Simulation summary

r2SCAN meta-GGA predicts that the (001) facet of La4IrPtAu2 in P2/m (terminated by half a plane of Au over 2 La) has an out-of-plane displacement of outer gold atoms (positive away from the slab centre) of -0.02 angstrom. r2SCAN meta-GGA predicts that Ca3NbO6 in Cmc21 has an average volume per atom of 14.7 Å³ per atom. HSE06 hybrid DFT gives YAP (yttrium orthoaluminate) a theoretical direct gap Eg^dir of 7.36 eV and a theoretical SOC-corrected band gap of 7.34 eV. r2SCAN meta-GGA predicts that Mg2IrCu in P4/mmm (remark: elastically unstable) has a crystallographic density Dx of 8.53 g/cm3. r2SCAN meta-GGA gives Ca3Cu6P5 in Pmmn a per-atom electron population of the occupied Cu(3d) states of 9.7, a centre of gravity of the occupied Cu 3d states with respect to the Fermi energy of -3.41 eV, a per-atom electron population of the occupied P(3p) states of 4.4 and a centre of gravity of the occupied P 3p states with respect to the Fermi energy of -3.52 eV. r²SCAN+rVV10 predicts that Na3ScBr6 in P-31c has an E above hull of 13 meV atom⁻¹, a cohesive energy per atom of 3.50 eV atom⁻¹ and a crystallographic density Dx of 3.40 g/cm3. r²SCAN+rVV10 predicts that PtTe in R-3m has a lightness in the CIE L*a*b* color space of 80, a CIELAB a* of -2, a b* coordinate in CIELAB colour space of 0.00 and a chroma C* of 2. r2SCAN meta-GGA gives K3HF2 in Immm a mh* along b of 1.4 m_0 and an effective hole mass parallel to a of 2.4 m_0. r2SCAN meta-GGA gives CsLiFeS2 in Cmme an effective hole mass parallel to a of 3.5 m_0. r²SCAN+D3(BJ) gives C6H17SbN2O5 in P-1 (using the C6H17AsN2O5 cell parameters) an electron effective mass m* of 1.21 m_0. HISS+SOC predicts that BeGaAlTe4 in I-4 (+1.6% biaxial strain parallel to (001)) has a theoretical energy gap of 1.77 eV. r²SCAN+rVV10 gives P4/nmm TaMoN(001) on Im-3m Ra(110) a W_sep of 0.94 J/m^2, a minimum atom–atom distance between film and substrate of 2.90 angstrom and a work function of the film minus that of the substrate of 0.45 eV.